film of Cu3Al(100) on CoF2(100) | r²SCAN+rVV10 | shortest distance across the interface: 1.77 Å | potential step due to the interface dipole: -0.857 eV
C4H8I2N4Zn in P21/c | r²SCAN+rVV10 | energy above hull (E_hull): 192 meV per atom | E_coh: 4.04 eV/atom | density ρ: 2.70 g/cc | formation energy with SOC: -0.184 eV/atom
ZnPd6Ba2B in R-3m | r2SCAN meta-GGA | elastic constant C11: 132 GPa | elastic constant C12: 66.1 GPa | elastic constant C13: 71.6 GPa | elastic constant C33: 119 GPa | elastic constant C44: 29.8 GPa | elastic constant C14: -9.1 GPa
V2Gd5O12(100) slab in C2, top layer 2 Gd, then 4 O | r²SCAN+U | onset of empty surface states below the bulk CB edge: 0.23 eV | tensile surface stress τ averaged over in-plane directions: 0.1 N/m